When a (110)-oriented tetragonal ZnIn2SnAs4 surface in I-42m, #121 (outermost layer As, subsurface 2 In, from the bulk band edges) is calculated with r²SCAN+rVV10, the surface EA is 4.78 eV.

We ran r²SCAN+rVV10 on cubic Bi2Ti2O7 in Fd-3m, #227 and found that its ρ_calc is 7.62 g/cc, its ΔE vs. competing phases is 54 meV per atom and its cohesive energy (E_coh) is 5.61 eV atom⁻¹.